compound; space group; case; experimental value; theory; theoretical electronic band gap [eV]
Bi2O2Se (bismuth oxyselenide); I4/mmm; -2.4% uniaxial strain along [100]; -; r2SCAN meta-GGA; 0.76
K2ZrTaO6; Fm-3m; +2.25% biaxial strain in the (001) plane; -; HSE06 hybrid DFT; 0.00
SrVNO2; Ima2; -; -; DD-RSH-CAM+SOC; 3.63
ordered AlP0.5As0.5; P-4m2; at 2 GPa; -; MS0; 1.75
ZnCu7; Fm-3m; -; -; HSE06 hybrid DFT; 0.00
ordered HfS0.5Se0.5Te; Pmm2; at 0.5 GPa; -; HSE06 hybrid DFT; 0.00
Hf2Pt2AlBi; I-42d; -; -; r2SCAN meta-GGA; 0.98
MgTi2C; R3m; -; -; HSE06 hybrid DFT; 0.00
CaVOSe2; C2/m; -; -; HSE06 hybrid DFT; 0.00
YGaO2S; P4mm; -; -; QSGW; 4.69
C12H14ClN5O4; P-1; -; -; HSE06 hybrid DFT; 3.82
Sr3Fe2O5F2; I4/mmm; -; -; HSE06 hybrid DFT; 3.66
BaLaNO; R3m; -; -; DD-RSH-CAM; 2.44
CsBa2SnS4Cl; P21/c; on the r2SCAN+rVV10 structure; CsBa2SnS4Cl (α, monoclinic): band gap 2.6 eV; PBEsol-1/2; 3.43
La3Sc2Ga3O12; Ia-3d; -; -; r2SCAN meta-GGA; 3.94
In3Al2GaSb6; P31m; +1.5% biaxial strain in the (0001) plane; -; PBE0-1/3; 1.78